DFT results

Te (P3121); r²SCAN; formation energy: 0.00 eV/atom; vs experiment: Te (amorphous): formation enthalpy 2.7 kcal/mol, or 0.117 eV/atom (298 K, amorphous precipitate)
Sr2Pd5Ga4 (Fmmm); r²SCAN; formation energy: -0.76 eV/atom